Computed values

Crystal & Space group & Theory & Remark & Result \\
\hline
tetragonal Gd2NaO2 & I4/mmm & r2SCAN+rVV10 & - & unit-cell volume 252.9 Å³; number of formula units Z 2 \\
tetragonal AgLi & P4/mmm & PBE+D3(BJ) & - & unit cell volume (Z = 1) 29.44 Å³; volume per atom 14.72 Å³ \\
rhombohedral CoFeSr3O6 & R-3c & PBE+U & - & volume of the unit cell (hexagonal axes, 66 atoms) 862.6 Å³ \\
orthorhombic Al2InSbAs2 & Imm2 & DFT (PBEsol) & - & conventional cell volume (Z = 2) 317.3 Å³ \\
cubic cesium hexachlororhenate & Fm-3m & DFT (PBEsol) & - & volume of the unit cell (36 atoms) 1065 Å³ \\
trigonal ordered W0.5Mo0.5S1.25Se0.75 & P3m1 & PBE+D3(BJ) & - & cell volume (12 atoms) 218.9 Å³; volume per atom 18.24 Å³ \\
tetragonal WMoAgLaO8 & I-4 & hybrid DFT (HSE06) & - & unit cell volume 341.4 Å³; number of formula units Z 2 \\
orthorhombic Cd2Be & Amm2 & PET-MAD-S 1.6 (machine-learned potential) & - & cell volume V 228.3 Å³; number of atoms in the cell 12 \\
CoBiTe & Pmn21 & DFT (LDA) & - & unit cell volume 129.0 Å³; number of atoms in the cell 6; volume per atom 21.50 Å³ \\
PbSc2SnO6 & R32 & DFT (PBEsol) & - & volume of the unit cell (hexagonal axes) 387.7 Å³; number of atoms in the cell 30 \\
orthorhombic TiNd2O5 & - & DFT (r2SCAN) & - & unit-cell volume (Z = 4) 474.6 Å³ \\
monoclinic Ba3GeI2 & C2/m & r2SCAN+rVV10 & - & conventional cell volume (Z = 4) 1043 Å³ \\
cubic perovskite lead zirconate & - & revTPSS & - & volume of the conventional unit cell 71.90 Å³; number of atoms in the cell 5 \\
tetragonal HgCu2SiSe4 & I-42m & PBEsol+D3 & - & conventional cell volume 354.2 Å³; number of atoms in the cell 16 \\
Ba2FePtO6 & Fm-3m & MACE-MPA-0 (machine-learned potential) & - & conventional cell volume (40 atoms) 539.0 Å³ \\
hexagonal Al6Ga2Mn & P-62m & DFT (PBEsol) & - & cell volume (Z = 1) 139.1 Å³ \\
Na6ZnSn2 & C2/m & DFT (PBEsol) & - & volume of the unit cell (Z = 2) 495.4 Å³; volume per atom 27.52 Å³ \\
orthorhombic MoZr3 & Imm2 & DFT (r2SCAN) & - & conventional cell volume 168.7 Å³; number of formula units Z 2 \\
Tl2U3S8 & C2/m & r2SCAN+rVV10 & - & conventional cell volume (26 atoms) 776.4 Å³ \\
Ta2Nb2Ir & Fmmm & MACE-MPA-0 (machine-learned potential) & - & unit cell volume 348.9 Å³; number of atoms in the cell 20; volume per atom 17.44 Å³ \\
monoclinic Sn2Pt3Pd5Zr8Ge2Si4 & Cm & PET-MAD-S 1.6 (machine-learned potential) & - & cell volume V 942.4 Å³; number of atoms in the cell 48 \\
orthorhombic Cd3Ni6V2Ta & Cmmm & PET-OMat-S (machine-learned potential) & - & cell volume V 336.8 Å³; number of atoms in the cell 24; volume per atom 14.03 Å³ \\
tetragonal Cd4SeTe3 & P-4m2 & DFT (PBEsol) & doubtful & unit cell volume 261.2 Å³; number of formula units Z 1; volume per atom 32.64 Å³ \\
Nb2Cu & Fmmm & DFT (r2SCAN) & - & unit cell volume 191.0 Å³; number of formula units Z 4 \\